Simulation summary

Ga1 Ti12 Zn3 (space group P4/mmm) was studied in DFT (r2SCAN), where its orbital-resolved DOS at EF for Ti 3d (eV⁻¹ per Ti atom) equals 1.00, its orbital-resolved DOS at EF for Zn 3d (eV⁻¹ per Zn atom) equals 0.020, its orbital-resolved DOS at EF for Ga 4s (eV⁻¹ per Ga atom) equals 0.006 and its orbital-resolved DOS at EF for Ga 4p (eV⁻¹ per Ga atom) equals 0.084.
Al9 P9 Pb1 S36 Te2 (space group P1) was studied in r²SCAN+rVV10, where its formation enthalpy equals -0.65 eV atom⁻¹.